Computed values

- substitutional As on the Si site at the TiSi(010)/Si(110) interface, 1.59×10¹⁴ per cm²: HSE (remark: the contact is strongly strained; an idealized interface; the same calculation in r2SCAN failed its lab check) solute segregation energy ΔE_seg referenced to a bulk-like site in Si -1.21 eV, E(solute at interface) − E(solute in bulk TiSi) -0.88 eV, dopant energy difference (TiSi interior minus Si interior) -0.33 eV
- F interstitial at the TiN(001)/Si(001) interface, 1.35×10¹⁴ per cm²: r²SCAN (remark: the contact is strongly strained; an idealized interface; this method failed its lab check) solute segregation energy ΔE_seg referenced to a bulk-like site in Si -2.57 eV, E(solute at interface) − E(solute in bulk TiN) -5.52 eV, dopant energy difference (TiN interior minus Si interior) 2.95 eV